DFT results

Compound	Space group	Theory	Result
Y<sub>3</sub>Sc<sub>2</sub>Al<sub>3</sub>O<sub>12</sub> garnet	-	optB86b-vdW	unit cell volume (160 atoms) 1882 Å³
MgCu<sub>2</sub>Ga	P4/mmm	HSE06	unit cell volume (4 atoms) 57.53 Å³; volume per atom 14.38 Å³
HfZr<sub>3</sub>Se<sub>8</sub>	P-4m2	MACE-MPA-0 (machine-learned potential)	unit cell volume 291.0 Å³; number of formula units Z 1
Ga5N2As2Sb	R3m	MACE-MPA-0 (machine-learned potential)	unit cell volume (hexagonal axes) 581.8 Å³; number of atoms in the cell 30
Ga<sub>2</sub>AlN<sub>3</sub>	P6<sub>3</sub>mc	r²SCAN	unit cell volume (Z = 2) 132.8 Å³
InAu<sub>5</sub>Sb<sub>2</sub>	P2<sub>1</sub>/m	PET-OMAD-S (machine-learned potential)	unit cell volume 341.1 Å³; number of formula units Z 2
InBiO<sub>4</sub>	P2/c	r²SCAN	unit cell volume 156.7 Å³; number of formula units Z 2
La<sub>4</sub>AlGa<sub>3</sub>O<sub>12</sub>	P-1	r²SCAN	unit cell volume 231.4 Å³; number of formula units Z 1